DFT results

formula, space group, theory, result
TaK₂SBr₅, No. 107, DFT (PBEsol), unit cell volume (Z = 2) 542.6 Å³
InAlSc₂Se₆, No. 8, rev-vdW-DF2, unit cell volume 492.0 Å³; number of formula units Z 2; volume per atom 24.60 Å³
Hg₂ZnCdSeTe₃, No. 8, PET-OMAD-S (machine-learned potential), unit cell volume 499.6 Å³; number of formula units Z 2
Ga₂O₅Se, No. 12, r2SCAN+rVV10, cell volume V (Z = 8) 757.8 Å³
ZnNa₂SiO₄, No. 7, DFT (r2SCAN), conventional cell volume (Z = 2) 199.4 Å³
NaNO₂, No. 44, DFT (PBE), cell volume 111.8 Å³; number of atoms in the cell 8
antiperovskite Nd3InN, Pm-3m, DFT (r2SCAN), unit cell volume 127.0 Å³; number of formula units Z 1
In2Te5, I4/m, r2SCAN+D4, conventional cell volume (14 atoms) 489.1 Å³
Ti2Fe3Al, Cmcm, DFT (r2SCAN), cell volume 328.6 Å³; number of formula units Z 4; volume per atom 13.69 Å³
HgSiAsH, No. 156, r2SCAN+rVV10, unit cell volume (Z = 1) 89.68 Å³; volume per atom 22.42 Å³
AgCd2AlS4, C2, hybrid DFT (HSE06), cell volume V (Z = 2) 374.0 Å³
PtTe, No. 166, rev-vdW-DF2, cell volume V (hexagonal axes) 278.0 Å³; number of formula units Z 6; volume per atom 23.17 Å³
GaV₂Ge, No. 194, hybrid DFT (HSE06), cell volume V (Z = 2) 123.5 Å³
In3GaGe4O14, R-3m, hybrid DFT (HSE06), unit cell volume (hexagonal axes) 674.3 Å³; number of atoms in the cell 66
AgAl5S8, R-3m, r2SCAN+rVV10, unit cell volume (hexagonal axes) 1542 Å³; number of formula units Z 6; volume per atom 18.36 Å³
AsSeCl, No. 186, r2SCAN+D3(BJ), unit cell volume (Z = 2) 143.3 Å³